anatase HfO2 (space group I41/amd), at 300 K by r2SCAN -> single-grain lattice thermal conductivity κ_l (a axis, 100 nm grain) 14 W/(m K), κ_L ∥ b (within one 100 nm grain) 14 W/(m K), lattice thermal conductivity κ_L of an individual 100 nm crystallite along the c axis 5.7 W/(m K)
B8O (space group Pm), at 600 K by r2SCAN -> single-grain lattice thermal conductivity κ_l (a axis, 100 nm grain) 21 W/(m K), κ_L ∥ b (within one 100 nm grain) 19 W/(m K), lattice thermal conductivity κ_L of an individual 100 nm crystallite along the c axis 18 W/(m K)
NaSmCoWO6 (space group P2_1), at 600 K by r2SCAN+U -> single-grain lattice thermal conductivity κ_l (a axis, 100 nm grain) 1.9 W/(m K), κ_L ∥ b (within one 100 nm grain) 2.0 W/(m K), lattice thermal conductivity κ_L of an individual 100 nm crystallite along the c axis 1.6 W/(m K)
EuIr4In2Ge4 (space group I-42m), at 300 K by r2SCAN -> single-grain lattice thermal conductivity κ_l (a axis, 100 nm grain) 2.3 W/(m K), κ_L ∥ b (within one 100 nm grain) 2.3 W/(m K), lattice thermal conductivity κ_L of an individual 100 nm crystallite along the c axis 2.0 W/(m K)
Cu2MgSiTe3S (space group Cm), at 300 K by r2SCAN+rVV10 -> single-grain lattice thermal conductivity κ_l (a axis, 100 nm grain) 2.7 W/(m K), κ_L ∥ b (within one 100 nm grain) 2.2 W/(m K), lattice thermal conductivity κ_L of an individual 100 nm crystallite along the c axis 2.2 W/(m K)
TiSi2O6 (space group C2/c), at 300 K by r2SCAN -> single-grain lattice thermal conductivity κ_l (a axis, 100 nm grain) 5.6 W/(m K), κ_L ∥ b (within one 100 nm grain) 5.8 W/(m K), lattice thermal conductivity κ_L of an individual 100 nm crystallite along the c axis 10 W/(m K)
Li2CdSiO4 (space group Pmn21), at 300 K by r2SCAN -> single-grain lattice thermal conductivity κ_l (a axis, 100 nm grain) 5.5 W/(m K), κ_L ∥ b (within one 100 nm grain) 2.5 W/(m K), lattice thermal conductivity κ_L of an individual 100 nm crystallite along the c axis 3.9 W/(m K)
YBiO4 (space group P2/c), at 600 K by r2SCAN -> single-grain lattice thermal conductivity κ_l (a axis, 100 nm grain) 1.9 W/(m K), κ_L ∥ b (within one 100 nm grain) 1.4 W/(m K), lattice thermal conductivity κ_L of an individual 100 nm crystallite along the c axis 1.9 W/(m K)
MgV4O10 (space group P-1), at 600 K by r2SCAN+U -> single-grain lattice thermal conductivity κ_l (a axis, 100 nm grain) 3.0 W/(m K), κ_L ∥ b (within one 100 nm grain) 3.8 W/(m K), lattice thermal conductivity κ_L of an individual 100 nm crystallite along the c axis 3.6 W/(m K)
PbCuP2O7 (space group P2_1/c), at 600 K by r2SCAN -> single-grain lattice thermal conductivity κ_l (a axis, 100 nm grain) 0.66 W/(m K), κ_L ∥ b (within one 100 nm grain) 1.3 W/(m K), lattice thermal conductivity κ_L of an individual 100 nm crystallite along the c axis 1.0 W/(m K)
O3-sodium cobalt oxide, at 300 K by r2SCAN+U -> single-grain lattice thermal conductivity κ_l (a axis, 100 nm grain) 36 W/(m K), κ_L ∥ b (within one 100 nm grain) 36 W/(m K), lattice thermal conductivity κ_L of an individual 100 nm crystallite along the c axis 8.8 W/(m K)
SrNi2O4 (space group P2_1/m), at 600 K by r2SCAN+U -> single-grain lattice thermal conductivity κ_l (a axis, 100 nm grain) 3.7 W/(m K), κ_L ∥ b (within one 100 nm grain) 1.6 W/(m K), lattice thermal conductivity κ_L of an individual 100 nm crystallite along the c axis 2.4 W/(m K)